1. monoclinic MgPdPt2N3F3 (Pm, no. 6): PET-MAD-S 1.6 (machine-learned potential) conventional cell volume (10 atoms) 130.8 Å³
2. orthorhombic ordered YSc1.5Al0.5N3 (Pmmm, no. 47): DFT-PBE conventional cell volume 147.5 Å³, number of atoms in the cell 12
3. gallium(III) nitride: CHGNet 0.3.0 (machine-learned potential) conventional cell volume 46.69 Å³, number of atoms in the cell 4
4. monoclinic Sn2Sb2Se5 (Cm, no. 8): DFT-r2SCAN conventional cell volume (18 atoms) 517.1 Å³, volume per atom 28.73 Å³